ScInB$_2$O$_6$ (space group #148), nitrogen at the oxygen position by HSE06 (remark: further charges may be stable) -> acceptor level (0/−1) above E$_v$ 2.81 eV, acceptor level (0/−1) below E$_c$ 3.17 eV
V$_2$TiO$_6$ (space group #8) by r²SCAN+U -> calculated Kane parameter E$_p$ for the transition across the lowest direct bandgap 0.01 eV, calculated optical absorption edge minus bandgap 0.10 eV, birefringence at 589 nm 0.527, index of refraction at 589 nm 2.77
Ag$_3$NiHf$_8$ (space group #123) by PBEsol -> density of states within about 0.4 eV of the Fermi energy 0.556 states/eV per atom
OsFeLi$_2$O$_6$ (space group #146) by HSE06 -> calculated bandgap 0.00 eV
(111) AlVCo$_2$ surface (space group #225), terminated by Co over Al by r²SCAN -> electron work function 3.89 eV
CdSb$_2$I$_2$ (space group #166) by r²SCAN+D4 -> atomic volume 36.8 Å3/atom
AuPS$_4$ (space group #2), bromine at the sulfur position, atomic position 2i: 0.33, 0.97, 0.83 by HSE06 -> donor level (+1/0) above E$_v$ 0.72 eV, donor level (+1/0) below E$_c$ 1.15 eV, acceptor level (0/−1) above E$_v$ 1.49 eV, acceptor level (0/−1) below E$_c$ 0.37 eV
Al2CS (space group I-42d), S vacancy, in the growth that favours it most by r²SCAN with HSE06 band edges (remark: further charges may be stable) -> charge-state +2 formation energy (E$_F$ at the VB maximum) -0.83 eV, charge-state +1 formation energy (E$_F$ at the VB maximum) 0.57 eV, charge-state 0 formation energy (E$_F$ at the VB maximum) 2.24 eV
LuCoH6 (space group R-3m) by PBEsol -> min. optical phonon freq. at Γ (imag. as negative) 73.24 cm^-1, average electronic part of the relative permittivity 9.701, mean long-wavelength refractive index 3.115, optical birefringence (extraordinary minus ordinary) 0.157
c-BN by G0W0 from r²SCAN, before the exciton -> calculated G0W0 band gap without excitonic effects 6.60 eV
TiMoAs2 (space group Pmc21) by r²SCAN+DMFT at 600 K with a fixed double counting -> DMFT magnetic-ion character of the band-edge states (lesser of the two edge values, 0 if there is no gap or a broad band defines it) 0.00 %
Cr$_4$Cu$_3$CeO$_{12}$ (space group #204) by r²SCAN+U -> Cu-site V$_{zz}$ -11.5 ×10²¹ V/m², η$_Q$(Cu) 0.26, Cu NQCC (absolute value) 61.0 MHz, highest pure quadrupole resonance frequency of copper 30.8 MHz, Cr-site V$_{zz}$ -2.40 ×10²¹ V/m², η$_Q$(Cr) 0.12
Pd$_4$W$_3$V$_5$ (space group #44) by PET-OMat-S (machine-learned potential) (remark: without LO-TO splitting) -> ω$_{max}$(Γ) 281 cm^-1
BaSiP2 (space group I-42d) by r²SCAN+rVV10 (remark: without LO-TO splitting) -> ω$_{max}$(Γ) 467 cm^-1
Cu$_4$La$_3$As$_4$O$_2$ (space group #139) by r²SCAN -> bulk modulus K 88 GPa
Cu2MgTiS4 (space group I-42m), Li on Mg's site, in the growth that favours it most by r²SCAN with HSE06 band edges -> charge-state +1 formation energy (E$_F$ at the VB maximum) 1.44 eV, charge-state 0 formation energy (E$_F$ at the VB maximum) 0.95 eV, charge-state -1 formation energy (E$_F$ at the VB maximum) 1.11 eV
Fe$_2$DyBaO$_5$ (space group #51) by r²SCAN+U and HSE06 -> optical dielectric constant 4.76, lattice contribution to the permittivity ε$_{latt}$ 21.2, RI 2.18, birefringence 0.108, reflectivity below the band gap 0.138, α$_{el}$ 15.5 Å³ per formula unit
Sn(SH)I (space group C2/m) by r²SCAN+rVV10 -> mean atoms-in-molecules (AIM) basin volume for Sn 25.1 Å3, mean atoms-in-molecules (AIM) basin volume for H 5.5 Å3, mean atoms-in-molecules (AIM) basin volume for S 28.1 Å3, mean atoms-in-molecules (AIM) basin volume for I 42.9 Å3
PuSe$_2$ (space group #129) by r²SCAN -> first-neighbor distance r(Se–Se) 2.92 Å, NN Pu–Se separation 3.01 Å
GaBiTe$_2$ (space group #166) by r²SCAN+rVV10 -> calculated minimum direct band gap 0.19 eV
orthorhombic AlHoO$_3$, 600 K by r²SCAN -> frequency below which phonons contribute 50% of κ$_L$ 73 cm^-1, frequency below which phonons contribute 90% of κ$_L$ 396 cm^-1
Cs6ZnS4 (space group P63mc) by r²SCAN+rVV10 -> Zn-site V$_{zz}$ 0.195 ×10²¹ V/m², η$_Q$(Zn) 0.00, Zn NQCC (absolute value) 0.575 MHz, highest pure quadrupole resonance frequency of zinc 0.173 MHz
a-Ga$_{0.5}$Hf$_{0.5}$O$_{1.75}$ by r²SCAN+rVV10 (remark: a learned potential made the glass; this method failed its lab check; its conductivities tend to be low) -> Allen–Feldman thermal conductivity κ$_{AF}$ at T = 100 K 0.407 W/mK, Allen–Feldman thermal conductivity κ$_{AF}$ at T = 150 K 0.555 W/mK, Allen–Feldman thermal conductivity κ$_{AF}$ at T = 200 K 0.664 W/mK, Allen–Feldman thermal conductivity κ$_{AF}$ at T = 250 K 0.744 W/mK, Allen–Feldman thermal conductivity κ$_{AF}$ at T = 400 K 0.874 W/mK, Allen–Feldman thermal conductivity κ$_{AF}$ at T = 500 K 0.915 W/mK
(100) Cu$_2$Pd$_5$Sb surface (space group #139), 10.1 Å thick film by SevenNet-0 (machine-learned potential) -> surface energy γ 1.13 J m⁻²
interface between Fe$_3$Si and diamond(110) by r²SCAN with HSE06 band edges (remark: this method failed its lab check) -> n-type Schottky barrier height 4.08 eV, p-type Schottky barrier height 1.22 eV
ZrMnNi (space group Imma) by r²SCAN -> orbital-resolved DOS at E$_F$ for Zr 4d (eV⁻¹ per Zr atom) 0.99, orbital-resolved DOS at E$_F$ for Mn 3d (eV⁻¹ per Mn atom) 0.33, orbital-resolved DOS at E$_F$ for Ni 3d (eV⁻¹ per Ni atom) 0.45
NdZn4 (space group Cmcm) by r²SCAN -> electrical resistivity of a square nanowire 8 nm wide at 300 K (r2SCAN) 41.1 μΩ cm
MgSrGe$_2$O$_6$ (space group #15), electrons as charge carriers by HSE06 with spin–orbit coupling -> absolute Seebeck coefficient S(T = 900 K) at doping level N = 1e+18 cm⁻³ -517 uV/K, absolute Seebeck coefficient S(T = 900 K) at doping level N = 1e+19 cm⁻³ -321 uV/K, absolute Seebeck coefficient S(T = 900 K) at doping level N = 1e+20 cm⁻³ -142 uV/K
Al$_5$CuSe$_8$ (space group #5) by r²SCAN -> optical dielectric constant 5.91, lattice contribution to the permittivity ε$_{latt}$ 2.46, RI 2.43, birefringence 0.012, reflectivity below the band gap 0.174, α$_{el}$ 49.6 Å³ per formula unit
(111) CsAsTe$_2$ surface (space group #14) by r²SCAN+rVV10 (remark: perhaps lowered by a distortion) -> surface energy γ 0.22 J m⁻²
In$_6$IrMg$_{12}$ (space group #148) by r²SCAN -> In-site V$_{zz}$ 6.22 ×10²¹ V/m², η$_Q$(In) 0.56, In NQCC (absolute value) 116 MHz, highest pure quadrupole resonance frequency of indium 18.8 MHz
ordered GaTe$_{0.75}$Se$_{0.25}$ (space group #156), at a pressure of 1.5 GPa by rVV10 -> min. optical phonon freq. at Γ (imag. as negative) 21.67 cm^-1